Al6PAs3Sb2 (Pm), neutral point defect V(Sb) (site 2 of 2), relative to the pure elements, supercell of 24 atoms
functional: LDA
remark: doubtful: it includes the strain energy of another functional's geometry
energy of formation: 3.22 eV

Y5ScIn2O2 (Amm2)
functional: PBEsol
formation energy per atom: -1.46 eV/atom

Ba2WO3F4 (Cc), point defect V(O), position 4a, x/a = 0.06, y/b = 0.41, z/c = 0.18
functional: r2SCAN with HSE06 band edges
remark: further charges may be stable
zero-phonon line (ZPL) for hole capture at q = +1: 3.66 eV
structural relaxation energy after a defect of charge +1 captures a hole: 1.31 eV
average phonon energy for hole capture in charge state +1: 80 meV
lower bound to the Huang-Rhys S factor for hole capture at a centre in charge state +1: 16.5
luminescence band maximum for radiative capture of a hole by the defect with charge +1: 2.35 eV

LaFeAs2 (Pmma)
functional: r²SCAN
incompressibility: 85 GPa

Ba3SbO (Pm-3m)
functional: Eliashberg theory (on r2SCAN's linear response, with PBEsol's spin-orbit correction)
electronic heat capacity coefficient calculated with r2SCAN, after any correction for spin-orbit interaction: 9.18 mJ/(mol K²)
Tc (anisotropic Eliashberg, r2SCAN, any SOC correction included): 0.3 K
electron-phonon coupling constant: 0.42
isotropic Eliashberg Tc: 0.3 K
intrinsic London penetration depth from r²SCAN, with any correction for spin-orbit coupling: 69 nm
coherence length ξ of the defect-free superconductor from r2SCAN, with any correction for spin-orbit interaction: 1852 nm

orthorhombic GeS, free-standing 2D crystal, 4L
functional: LDA
cleavage energy Ecl: 0.50 J/m^2

MgSi2B12 (Pnma), point defect As(Si), Wyckoff 4c, x = 0.42, y = 0.25, z = 0.1
functional: DD-RSH-CAM
ε(+/0) − Ev: 2.65 eV
Ec − ε(+/0): 0.09 eV

Sc3PtSi3 (Pnma), isolated Bi impurity
functional: r²SCAN
remark: it replaces Si; with a chemical potential of -1.2 eV for the replaced atom
solution enthalpy referenced to the pure solute element: 0.31 eV

Na2CaUSe4 (P2/m)
functional: HSE06
theoretical Eg (direct): 2.53 eV

TiPd3Be2 (P4/mmm)
functional: r²SCAN
ε1 at 633 nm: -5.5
dielectric loss factor ε″ at 633 nm wavelength: 19

Pt5CdGe (P4/mmm)
functional: r²SCAN
Cd-site Vzz: 0.41 ×10²¹ V/m²
Cd-site field-gradient asymmetry parameter: 0.00
Ge-site field-gradient asymmetry parameter: 0.00

LiAcOsH6 (P-6m2)
functional: r²SCAN
me* (∥ ab): 1.6 mₑ
electron mass parallel to the c-axis: 0.64 mₑ